{"formula": "CsAlGeO4", "sg": "No. 44", "xc": "r2SCAN meta-GGA", "electric field gradient V_zz at Al [×10²¹ V/m²]": -1.50, "aluminum electric field gradient (EFG) asymmetry parameter": 0.02, "magnitude of e²qQ/h at the Al site [MHz]": 5.31, "highest Al NQR frequency [MHz]": 1.59, "electric field gradient V_zz at Ge [×10²¹ V/m²]": 5.38, "germanium electric field gradient (EFG) asymmetry parameter": 0.05}
{"formula": "In0.6875Al0.3125As/In0.875Al0.125P on InP(110)", "xc": "HSE06 + SOC", "CBO (In0.875Al0.125P − In0.6875Al0.3125As) [eV]": 0.109, "VBO (In0.6875Al0.3125As − In0.875Al0.125P) [eV]": 0.403, "theoretical energy gap of In0.6875Al0.3125As [eV]": 1.024, "theoretical energy gap of In0.875Al0.125P [eV]": 1.537}
{"formula": "ZrAsTe", "sg": "Immm", "xc": "r2SCAN meta-GGA", "remark": "metallic, and in good metals electrons carry most of the heat", "K/G": 1.53, "compressional wave velocity [km/s]": 4.38, "S-wave velocity V_S [km/s]": 2.59, "average sound velocity [km/s]": 2.87, "T_Debye [K]": 296, "κ_L,min [W/mK]": 0.64}
{"formula": "Au2InZn3", "sg": "No. 115", "xc": "r2SCAN meta-GGA", "ρ [g/cc]": 10.01, "nearest-neighbor distance averaged over all atoms [angstrom]": 2.651, "lattice constant a [angstrom]": 4.421, "lattice constant c [angstrom]": 5.981, "average Zn-site bond length (first coordination sphere) [angstrom]": 2.795}
{"formula": "Y3IrO7", "sg": "No. 11", "xc": "r2SCAN meta-GGA", "magnitude of the Ir spin magnetic moment with spin-orbit coupling [μB]": 0.72}
{"formula": "CdVO3Cl", "sg": "No. 62", "xc": "r2SCAN meta-GGA", "electron occupation of the 3p subshell per chlorine atom": 5.7, "occupied Cl 3p band centre relative to the VBM [eV]": -1.23}
{"formula": "CaPd2PtB", "sg": "No. 123", "xc": "r2SCAN meta-GGA", "unscreened Drude plasma frequency ħω_p [eV]": 4.52, "smallest principal value of unscreened ħω_p [eV]": 4.33, "energy of the lowest plasmon mode [eV]": 13.03, "plasmonic quality factor −ε_1/ε_2 at 633 nm": 0.10, "solar-weighted absorptance of an optically thick sample [%]": 45, "visible light transmittance of a 10 nm film [%]": 24}
{"formula": "Cs2CrIF6", "sg": "No. 139", "xc": "r2SCAN+U shifted to the HSE06 gap", "real part of the refractive index at 589 nm with the electric field perpendicular to c": 1.57, "refractive index n_c at 589 nm": 1.66}
{"formula": "MnFeSi2", "sg": "P4/mmm", "xc": "r2SCAN + SOC", "magnetocrystalline anisotropy constant [MJ/m³]": -0.036, "E_MCA [meV per magnetic atom]": -0.0093, "spin magnetization μ₀M [T]": 0.19}
{"formula": "Pr5Si2O8(SeO3)3F", "sg": "No. 2", "case": "P on the Si site, on the 2i (0.12, 0.72, 0.38) site", "xc": "r2SCAN with HSE06 band edges", "remark": "4f levels left out", "(+/0) CTL above the VBM [eV]": 3.73, "(+/0) CTL below the CBM [eV]": 1.85, "(0/-) CTL above the VBM [eV]": 3.89, "(0/-) CTL below the CBM [eV]": 1.69}
{"formula": "Fe12As5", "sg": "No. 155", "xc": "r2SCAN meta-GGA", "average partial charge on iron by Bader partitioning [e]": 0.34, "average partial charge on arsenic by Bader partitioning [e]": -0.83}
{"formula": "Ca3Np2PuN6", "sg": "No. 12", "xc": "r2SCAN meta-GGA", "net magnetization [T]": 0.64, "spin polarization at E_F [%]": 100}